{"compound": "In2GaAlN4", "space_group": "Pm, #6", "method": "PET-OMat-S (machine-learned potential)", "unit cell volume [Å³]": 108.6, "number of atoms in the cell": 8}
{"compound": "MgYNO", "space_group": "P4/mmm, #123", "method": "MACE-MPA-0 (machine-learned potential)", "cell volume [Å³]": 50.92, "number of formula units Z": 1}
{"compound": "AgCuRu", "space_group": "P3m1, #156", "method": "r2SCAN", "unit cell volume [Å³]": 42.41, "number of formula units Z": 1}
{"compound": "NaCu2CaYS4", "space_group": "P-42m, #111", "method": "PET-OMAD-S (machine-learned potential)", "volume of the unit cell [Å³]": 205.9, "number of formula units Z": 1, "volume per atom [Å³]": 22.88}
{"compound": "CaMg2Al2Se6", "space_group": "P1", "method": "PET-OMat-S (machine-learned potential)", "unit-cell volume (Z = 1) [Å³]": 316.7}
{"compound": "Li3B5O8(OH)2", "space_group": "P41212, #92", "method": "r2SCAN", "unit cell volume [Å³]": 676.0, "number of atoms in the cell": 80}
{"compound": "Cd4Se3S", "space_group": "P-43m, #215", "method": "PBE", "volume of the conventional unit cell [Å³]": 231.8, "number of formula units Z": 1}
{"compound": "Mg7HgSe6Te2", "space_group": "Amm2, #38", "method": "PBEsol", "unit cell volume [Å³]": 900.1, "number of atoms in the cell": 32}
{"compound": "GeZn2O3", "space_group": "P3m1", "method": "PBE", "unit-cell volume [Å³]": 164.2, "number of atoms in the cell": 12, "volume per atom [Å³]": 13.68}
{"compound": "Cu2ThO4", "space_group": "I41/a, #88", "method": "r2SCAN+U", "unit cell volume (Z = 4) [Å³]": 334.0, "volume per atom [Å³]": 11.93}
{"compound": "TaPtZn2", "space_group": "P4mm, #99", "method": "r2SCAN", "cell volume (4 atoms) [Å³]": 59.82, "volume per atom [Å³]": 14.95}
{"compound": "Ta4ZrRh", "space_group": "P4/mmm, #123", "method": "PET-OMat-S (machine-learned potential)", "conventional cell volume [Å³]": 109.5, "number of atoms in the cell": 6}
{"compound": "KIn(CN2)2", "space_group": "C2/c", "method": "r2SCAN", "unit cell volume [Å³]": 473.3, "number of formula units Z": 4}
{"compound": "MgCdPt4Ga2", "space_group": "Cmmm, #65", "method": "OFR2", "unit cell volume [Å³]": 244.1, "number of formula units Z": 2, "volume per atom [Å³]": 15.25}
{"compound": "Sc2Nb2SnGe", "space_group": "Imma", "method": "HSE06", "conventional cell volume (24 atoms) [Å³]": 485.0, "volume per atom [Å³]": 20.21}
{"compound": "Zn2In3AlO8", "space_group": "R-3m, #166", "method": "SevenNet-0 (machine-learned potential)", "unit-cell volume (hexagonal axes) [Å³]": 521.2, "number of atoms in the cell": 42}